Computed values

formula, space group, system, theory, remark, result
Mg3In2, R-3m, -, r²SCAN, -, DOS at the Fermi level 0.37 per eV per atom
RbLiPb2Br6, R3, -, HSE06, -, computed electronic band gap 3.50 eV
SrCuBe2F8, C2/m, -, HSE06, -, computed Eg^dir 4.82 eV
SrCa2P2, P-3m1, "Sr on the Ca site, in the growth that favours it most", r²SCAN+rVV10 with HSE06 band edges, -, formation energy (EF = Eg/2) 0.14 eV
CuZr2S4, Fd-3m, -, r²SCAN, -, formation energy per atom -1.55 eV atom⁻¹
CaAuSi, C2/m, -, r²SCAN, -, reflectivity at 450 nm 49 %; reflectivity at 550 nm 48 %; reflectivity at 633 nm 49 %; reflectivity at 650 nm 50 %
"NaHoS2(10-14)/CuGaSe2(110), coincidence cell 2", -, -, r²SCAN+rVV10 with HSE06 band edges, 4f levels left out, valence band discontinuity ΔEv (positive if higher in NaHoS2) -1.74 eV; conduction band discontinuity ΔEc (positive if higher in NaHoS2) 0.00970 eV
NiSnBi, -, "(11-20)-oriented slab, about 8 Å thick (on the ordered crystal's own axes)", HISS, doubtful, density of states within about 0.2 eV of the Fermi energy 0.287 states/eV per atom
Pt2Ta9S6, P-62m, -, r²SCAN, -, formation energy per atom -0.86 eV atom⁻¹
Ta4Nb2C3, P31m, -, r²SCAN, -, cell volume per atom 13.9 A^3/atom
Ba2LaFe2O7, I4/mmm, -, r²SCAN+U, -, saturation magnetization 0.64 T; spin polarization of the density of states at the Fermi level 100 %
AgRhF4, Cmmm, -, rVV10, -, computed electronic band gap 0.53 eV
Rb3Sr3IO8, R-3m, -, r²SCAN, -, formation energy relative to the convex hull 49 meV per atom; cohesive energy of the solid 4.00 eV atom⁻¹; D_calc 4.30 g/cc; ΔEf with SOC -1.890 eV atom⁻¹
Cs2PbZn2S4, C2/m, +1.6% biaxial strain in the (001) plane, HSE06, -, computed electronic band gap 2.29 eV
Ti3TaN, Pm-3m, -, r²SCAN, -, average QTAIM charge of Ti 1.14 e; average QTAIM charge of Ta -1.47 e; average QTAIM charge of N -1.94 e
TaNi2, I4/mmm, "Ni–Ta antisite pair, charge: 0", r²SCAN, -, antisite pair formation energy (nearby sites) 2.63 eV